Computed values

crystal & symmetry & method & remark & maximum zone-center phonon frequency (no LO-TO splitting) [1/cm] \\
\hline
LaPtGa3 & I4mm & PET-OMAD-S (machine-learned potential) & without LO-TO splitting & 223 \\
ZnGe2O5 & C2/c & DFT-HSE06 & without LO-TO splitting & 902 \\